Computed values

At the r2SCAN+rVV10 level, YPS4 (yttrium thiophosphate) (#12) shows a cell volume V (24 atoms) of 595.2 Å³. According to r2SCAN+U, TmCuB5O10 (#72) has a cell volume of 658.2 Å³ and a number of atoms in the cell of 68. At the r²SCAN level, CoNi8Rh4 (#12) shows a cell volume V of 305.8 Å³, a number of atoms in the cell of 26 and a volume per atom of 11.76 Å³. At the PBEsol level, Rb2KNbO4 (#121) shows a conventional cell volume (16 atoms) of 368.6 Å³ and a volume per atom of 23.04 Å³. At the r2SCAN+D3(BJ)-ATM level, Li2S (Pnma) shows a unit-cell volume (12 atoms) of 168.3 Å³. According to r²SCAN, BaCr5S8 (#12) has a volume of the conventional unit cell of 516.9 Å³, a number of formula units Z of 2 and a volume per atom of 18.46 Å³. At the PBEsol level, AuHg (#194) shows a unit cell volume of 89.07 Å³ and a number of atoms in the cell of 4. According to PET-MAD-S 1.6 (machine-learned potential), WHfO4 (#14) has a cell volume (Z = 2) of 143.0 Å³. At the HSE06 level, CaPtPb2O6 (#65) shows a volume of the unit cell (Z = 2) of 276.2 Å³ and a volume per atom of 13.81 Å³. At the r²SCAN level, In3Ga2NSb4 (#44) shows a unit cell volume of 558.7 Å³ and a number of atoms in the cell of 20. At the r2SCAN+SOC level, Zr2TiAg (#131) shows a cell volume V of 159.0 Å³ and a number of formula units Z of 2. At the EAM (force field) level, Ti3Co4Cu (#166) shows a volume of the conventional unit cell (hexagonal axes, 24 atoms) of 324.7 Å³. At the revPBE+D3(BJ) level, BiSb3SeTe5 (#1) shows a conventional cell volume of 301.1 Å³ and a number of formula units Z of 1. At the PBE level, Co3AuP6 (#166) shows a unit cell volume (hexagonal axes, Z = 3) of 419.4 Å³. At the r²SCAN level, SrPt3Ga6 (#11) shows a volume of the unit cell (20 atoms) of 382.0 Å³ and a volume per atom of 19.10 Å³. According to LDA, InHSe (#2) (remark: doubtful: it relaxed to a cell whose proportions differ from the given one's by over 8%) has a unit-cell volume (Z = 2) of 133.9 Å³. According to r²SCAN, Sr2TiReO6 (#225) has a cell volume (Z = 4) of 489.2 Å³. According to r²SCAN, Sr2ZnSbO6 (#148) has a volume of the unit cell (hexagonal axes) of 381.0 Å³ and a number of atoms in the cell of 30. At the r²SCAN level, rock-salt magnesium monosulfide shows a volume of the unit cell (Z = 4) of 140.2 Å³. At the PBEsol level, CsInBr3 (#148) shows a conventional cell volume (hexagonal axes) of 1097 Å³ and a number of atoms in the cell of 30. At the PBEsol level, LiTi2IO6 (#146) shows a volume of the conventional unit cell (hexagonal axes, 30 atoms) of 333.2 Å³. At the PBEsol level, FeB-type TiSi (Pnma) shows a unit cell volume (8 atoms) of 116.0 Å³. At the PBEsol level, PdTe2 (palladium ditelluride) (#205) shows a cell volume of 284.3 Å³, a number of atoms in the cell of 12 and a volume per atom of 23.69 Å³. At the HSE06 level, MgWO4 (I41/a) shows a volume of the unit cell of 263.0 Å³ and a number of atoms in the cell of 24.